Simulation summary

Within r²SCAN, cesium lutetium indium fluoride (Cs2LuInF6) (space group #225) is found to have a ΔE_f of -3.29 eV/atom.
rubidium lithium yttrium fluoride (RbLi2YF6) (space group #11) was studied in r²SCAN, where its density equals 4.04 g/cm^3, its formation energy ΔE_cp relative to the most competing phases equals 52 meV atom⁻¹ and its cohesive energy E_c equals 4.94 eV/atom.